[WC] HfTi₃O₈ (space group No. 65): volume of the unit cell = 260.6 Å³, number of atoms in the cell = 24
[GGA-PBEsol] LiZnGe (space group No. 216): unit-cell volume = 190.3 Å³, number of formula units Z = 4, volume per atom = 15.86 Å³
[r²SCAN+rVV10] Ag2PbPuBr8 (space group P-1): cell volume V = 373.8 Å³, number of atoms in the cell = 12
[r²SCANh] MgBe7Ge8As4P12 (space group P1): cell volume = 591.4 Å³, number of atoms in the cell = 32
[HSE] TaMo₅ (space group No. 12): cell volume V (12 atoms) = 189.3 Å³
[r²SCAN+U] MgFe₄P₁₂O₃₆ (space group No. 1): volume of the unit cell = 623.3 Å³, number of atoms in the cell = 53
[GGA-PBE] YN (space group No. 194): unit cell volume = 69.04 Å³, number of formula units Z = 2
[r²SCAN+U] SrCoCmO₄ (space group No. 107): unit cell volume = 172.9 Å³, number of atoms in the cell = 14, volume per atom = 12.35 Å³